Calculated properties

compound & symmetry & functional & remark & result \\
\hline
Cl & Cmce & r²SCAN+rVV10 & - & cell volume V 204.4 Å³; number of atoms in the cell 8 \\
L12 Pt$_{3}$Ag & - & DFT (PBEsol) & - & conventional cell volume (Z = 1) 61.08 Å³ \\
C2Cl4F2 & C2/m & rev-vdW-DF2 & - & unit cell volume 311.4 Å³; number of formula units Z 2; volume per atom 19.46 Å³ \\
Pb2NbIrO6 & Fm-3m & HSE06 hybrid DFT & - & unit-cell volume (40 atoms) 512.6 Å³ \\
lead metaniobate & C2/m, No. 12 & MACE-MPA-0 (machine-learned potential) & - & conventional cell volume (Z = 2) 280.1 Å³; volume per atom 15.56 Å³ \\
C14H8O4 & P21/c & r²SCAN+rVV10 & - & conventional cell volume 476.3 Å³; number of formula units Z 2 \\
TaCo$_{5}$ intermetallic & C2/m, No. 12 & HSE06 hybrid DFT & doubtful & cell volume V (Z = 2) 153.7 Å³ \\
In$_{4}$BPAs$_{4}$ & Imm2, No. 44 & GFN1-xTB (tight binding) & - & volume of the unit cell 483.6 Å³; number of atoms in the cell 20 \\
lithium yttrium protactinium sulfide (Li$_{3}$Y$_{2}$PaS$_{6}$) & C2/m, No. 12 & r2SCAN meta-GGA & - & conventional cell volume (24 atoms) 491.0 Å³; volume per atom 20.46 Å³ \\
barium lanthanum ruthenium oxide (BaLaRuO$_{4}$) & I4mm, No. 107 & MACE-MPA-0 (machine-learned potential) & - & volume of the unit cell 209.5 Å³; number of formula units Z 2 \\
ordered PbSe$_{0.8}$Te$_{0.2}$ & P6$_{3}$/mmc, No. 194 & DFT (PBEsol) & - & unit cell volume (20 atoms) 726.9 Å³ \\
magnesium zirconium aluminum boride (Mg$_{2}$ZrAlB$_{8}$) & P6/mmm, No. 191 & r2SCAN meta-GGA & - & cell volume 227.3 Å³; number of formula units Z 2 \\
InZrS2 & R3m & r2SCAN meta-GGA & - & cell volume (hexagonal axes, 12 atoms) 281.9 Å³ \\
HfZr$_{2}$Ag intermetallic & P4/mmm, No. 123 & PET-MAD-S 1.6 (machine-learned potential) & - & cell volume 86.70 Å³; number of atoms in the cell 4; volume per atom 21.67 Å³ \\
silver chloride & P6$_{3}$mc, No. 186 & PET-OMat-S (machine-learned potential) & - & unit cell volume 110.6 Å³; number of atoms in the cell 4 \\
manganese copper selenide (Mn$_{5}$CuSe$_{6}$) & R-3, No. 148 & DFT-LDA & not the ground state & unit-cell volume (hexagonal axes) 605.9 Å³; number of atoms in the cell 36 \\